r2SCAN meta-GGA run on TiNb₄B₆ (Cmmm) finished: formation energy relative to the convex hull = 14 meV per atom, crystal binding energy relative to isolated atoms = 7.05 eV per atom, DOS at EF = 0.20 per eV per atom, bare Sommerfeld coefficient = 5.2 mJ/(mol K²), mass density = 6.87 g/cm3
r2SCAN meta-GGA run on HfTa₈Nb₂ (C2/m) finished: formation energy relative to the convex hull = 46 meV per atom, crystal binding energy relative to isolated atoms = 7.50 eV per atom, DOS at EF = 1.34 per eV per atom, bare Sommerfeld coefficient = 34.6 mJ/(mol K²), mass density = 14.87 g/cm3, formation energy per atom including spin-orbit coupling = 0.038 eV per atom
r2SCAN meta-GGA run on Sc₄RuAg (P4/mmm) finished: formation energy relative to the convex hull = 79 meV per atom, crystal binding energy relative to isolated atoms = 4.51 eV per atom, DOS at EF = 0.72 per eV per atom, bare Sommerfeld coefficient = 10.26 mJ/(mol K²), mass density = 5.24 g/cm3
r2SCAN meta-GGA run on K₂Np₂S₅ (Cmce) finished: formation energy relative to the convex hull = 62 meV per atom, crystal binding energy relative to isolated atoms = 4.56 eV per atom, DOS at EF = 0.03 per eV per atom, bare Sommerfeld coefficient = 0.72 mJ/(mol K²), mass density = 5.27 g/cm3, formation energy per atom including spin-orbit coupling = -1.758 eV per atom